Calculated properties

formula & symmetry & functional & minimum principal strain per unit electric field along the polar axis [pC/N] & maximum thickness-shear electromechanical coupling coefficient k² [%] & largest thin-film transverse piezoelectric coefficient e31,f [C m⁻²] & max. harvester FoM e31,f²/ε [GPa] \\
\hline
W4K2O13 & P6 & LDA & -20.5 & 19.3 & 3.36 & 18.8 \\